{"compound": "Ti12Sn3Pb", "space_group": "Imm2", "method": "DFT-PBEsol", "conventional cell volume (32 atoms) [Å³]": 559.3}
{"compound": "CsSmGeSe4", "space_group": "P2_12_12_1, No. 19", "method": "r²SCAN-L", "conventional cell volume [Å³]": 896.3, "number of formula units Z": 4}